Heusler GaCo<sub>2</sub>Mn in Fm-3m | PBE | volume of the unit cell (Z = 4) 186.6 Å³
AuPd in P-3m1 | PBEsol | volume of the unit cell (4 atoms) 63.34 Å³
B2 FeCo in Pm-3m | r2SCAN | volume of the unit cell 22.80 Å³ | number of formula units Z 1 | volume per atom 11.40 Å³
C<sub>7</sub>H<sub>3</sub>F<sub>2</sub>N in P2<sub>1</sub>/m | PBEsol+D3(BJ) | volume of the unit cell 294.3 Å³ | number of atoms in the cell 26
VTe4I in P-1 | r²SCAN+D4 | volume of the unit cell (12 atoms) 383.4 Å³ | volume per atom 31.95 Å³
Nb<sub>6</sub>CN<sub>5</sub> in P2/m | PBEsol | volume of the unit cell (12 atoms) 127.1 Å³
rutile SnO2 in P42/mnm | r²SCAN-L | volume of the unit cell (6 atoms) 73.55 Å³
In<sub>3</sub>Ru in P4<sub>2</sub>/mnm | BEEF-vdW | volume of the unit cell 377.3 Å³ | number of atoms in the cell 16